formula & symmetry & system & method & remark & result \\
\hline
CoZn$_{15}$ & #187 & - & r²SCAN & - & mean net atomic charge of Co from Bader analysis -0.18 e; mean net atomic charge of Zn from Bader analysis 0.01 e \\
TaAgCu$_{4}$ & #216 & - & SevenNet-l3i5 (machine-learned potential) & - & Voigt–Reuss–Hill shear modulus 41.25 GPa; modulus of elasticity (Hill average) 114.0 GPa; C$_{11}$ 198.9 GPa; C$_{12}$ 142.9 GPa; C$_{44}$ 53.48 GPa; ν (Hill average) 0.382 \\
Na3MoO4 & Pmn21 & - & r2SCAN+U+rVV10 & - & K$_{0}$ 43 GPa \\
monoclinic zirconia & - & defect pair of Ga at the Zr position and Cl at the O position (Ga$_{Zr}$–Cl$_{O}$) & HSE06 & the host may rearrange around Cl_O–Ga_Zr(+4) & metastable (4+/3+) transition level above the valence band 1.07 eV; metastable (4+/3+) transition level below the conduction band 4.13 eV \\
Ca$_{2}$Rh$_{2}$CuSi$_{3}$ & #38 & - & r²SCAN & - & electric field gradient V$_{zz}$ at Cu 6.70 ×10²¹ V/m²; Cu-site field-gradient asymmetry parameter 0.79; Cu quadrupolar coupling magnitude 35.6 MHz; maximum copper nuclear quadrupole resonance (NQR) frequency 19.6 MHz \\
Mg$_{6}$NiAg$_{2}$ & #189 & - & r²SCAN & - & Ni 3d orbital occupancy per atom 9.2; normalized first moment of the occupied Ni 3d projected density of states about E$_{F}$ -1.48 eV; Ag 4d orbital occupancy per atom 9.9; normalized first moment of the occupied Ag 4d projected density of states about E$_{F}$ -5.33 eV \\
Y$_{5}$Mg$_{3}$ & #123 & - & r²SCAN & - & C11 66.2 GPa; C12 24.7 GPa; C13 37.0 GPa; C33 53.9 GPa; C44 46.9 GPa; C66 34.7 GPa \\
TlAg$_{2}$HgF$_{8}$ & #22 & - & HSE06 & - & theoretical electronic band gap 1.56 eV \\
Na$_{2}$CuMnO$_{4}$ & #10 & - & r²SCAN & - & mean-field critical temperature 273 K; magnon bandwidth 35 meV; lowest magnon propagation speed 1.0 km/s \\
PbHfBr$_{6}$ & #12 & - & r2SCAN+rVV10 shifted to the HSE06 gap & - & n$_{b}$(589 nm) 2.11; refractive index at 20° from [001] at a wavelength of 589 nm 2.26; refractive index at 589 nm in a direction 37° from the a axis 2.32 \\
Mn$_{3}$Ti$_{3}$Sn$_{2}$O$_{16}$ & #8 & - & r2SCAN+U & - & C46 2.4 GPa \\
Sr3GeSe4 & Pmm2 & - & r2SCAN and r2SCAN+rVV10 & - & largest linear electro-optic coefficient 80.6 pm/V; maximum electro-optic figure of merit n³r 1445 pm/V; largest electro-optic n³r normalised to the permittivity along the field 42.5 pm/V \\